First-principles data

[PBEsol] CaMgAl₄ [F4̄3m]: enthalpy of formation = -0.2 eV atom⁻¹
[PBEsol] LaZr4Se8 [R-3m]: N(E) within ~0.4 eV of EF = 0.403 states/eV per atom